TiIrGeSi (P4mm, no. 99) / DFT-PBEsol / unit cell volume 56.94 Å³ / number of atoms in the cell 4
NaAg2Br2I (P3m1, no. 156) / SevenNet-0 (machine-learned potential) / cell volume 165.6 Å³ / number of formula units Z 1
Ti2VO5 (P21/m, no. 11) / r2SCAN+U / cell volume V (Z = 4) 373.8 Å³
AgSbOSe (P4/nmm) / DFT-r2SCAN / cell volume 144.8 Å³ / number of formula units Z 2
Au2Bi3Sb (R-3) / r2SCAN+rVV10 / unit cell volume (hexagonal axes) 974.9 Å³ / number of formula units Z 6
CrNiCo4Al2 (R-3m) / DFT-PBEsol / volume of the unit cell (hexagonal axes) 265.4 Å³ / number of atoms in the cell 24
Hg2Zn2STe3 (Cm, no. 8) / Stillinger-Weber (force field) / cell volume 459.0 Å³ / number of formula units Z 2
Y8B9F8 (Amm2) / r2SCAN+rVV10 / conventional cell volume 663.0 Å³ / number of atoms in the cell 50 / volume per atom 13.26 Å³
HfTi2VS8 (Pmmm, no. 47) / SevenNet-0 (machine-learned potential) / unit cell volume 242.5 Å³ / number of atoms in the cell 12 / volume per atom 20.21 Å³
AgCoO2 (R-3m) / DFT-r2SCAN / volume of the conventional unit cell (hexagonal axes, 12 atoms) 130.5 Å³
TaNbW2Se8 (Pmm2, no. 25) / GFN1-xTB (tight binding) / unit cell volume 221.5 Å³ / number of atoms in the cell 12
ZrNb2TaS8 (P3m1, no. 156) / optPBE-vdW / unit cell volume (12 atoms) 254.0 Å³
ThZrSb2Te2 (Imm2) / r2SCAN+D4 / volume of the conventional unit cell 348.0 Å³ / number of formula units Z 2
BaS2O6 (R3, no. 146) / r2SCAN+D3(BJ) / volume of the unit cell (hexagonal axes) 509.7 Å³ / number of formula units Z 3
NiAuTe4 (P2/m, no. 10) / DFT-PBEsol / unit cell volume (6 atoms) 142.7 Å³ / volume per atom 23.78 Å³
Pa2GeO6 (P-1) / DFT-r2SCAN / volume of the conventional unit cell (Z = 2) 269.1 Å³
Rb2AgVSe4 (Fddd, no. 70) / r2SCAN+rVV10 / unit-cell volume (Z = 8) 1928 Å³
NaTi2V3O8 (Cm) / PBE+U / unit cell volume 329.3 Å³ / number of atoms in the cell 28 / volume per atom 11.76 Å³
strontium zirconate (SrZrO3) (Imma, no. 74) / CHGNet 0.3.0 (machine-learned potential) / unit cell volume 288.0 Å³ / number of atoms in the cell 20 / volume per atom 14.40 Å³
DyCo2Si2 (I4/mmm, no. 139) / DFT-r2SCAN / unit-cell volume (10 atoms) 143.6 Å³
MgMn3SeSTe2 (Pm, no. 6) / DFT (LDA) (remark: not the ground state) / unit cell volume 210.8 Å³ / number of atoms in the cell 8
CaHg2Zn2Te5 (R3m, no. 160) / r2SCAN+D3(BJ) / unit cell volume (hexagonal axes, Z = 3) 1002 Å³
PuB2C (R-3m, no. 166) / PET-OMat-S (machine-learned potential) / unit cell volume (hexagonal axes, 36 atoms) 401.1 Å³
PtN6H12O4 (C2/m, no. 12) / r2SCAN+rVV10 (remark: doubtful: the cells may be in different spin or electronic states, so their differences needn't come from the stated change) / conventional cell volume (Z = 2) 320.3 Å³